Calculated properties

Ni₆GaBi (space group Pmm2) by DFT-PBE → unit-cell volume 102.0 Å³, number of formula units Z 1, volume per atom 12.75 Å³
ZrTiSi₄ (space group F222) by DFT (r2SCAN) → volume of the unit cell 368.7 Å³, number of formula units Z 4, volume per atom 15.36 Å³
α-LiNbWO₆ by DFT (r2SCAN) → cell volume 203.4 Å³, number of formula units Z 2, volume per atom 11.30 Å³
Rh₂TiIn (space group P4/mmm) by DFT (r2SCAN) → cell volume V 62.80 Å³, number of formula units Z 1, volume per atom 15.70 Å³
In₂AlSb₃ (space group P3̄m1) by DFT-PBEsol → conventional cell volume 156.2 Å³, number of atoms in the cell 6, volume per atom 26.03 Å³
BiCuPtS₃ (space group P2₁2₁2₁) by DFT (r2SCAN) → cell volume V (Z = 4) 484.8 Å³
Zr₂TiSe₄Te₂ (space group C2/m) by rev-vdW-DF2 → unit cell volume (Z = 2) 473.8 Å³
CsOsTeO₆ (space group Imma) by r2SCAN+rVV10 → unit cell volume 526.7 Å³, number of atoms in the cell 36, volume per atom 14.63 Å³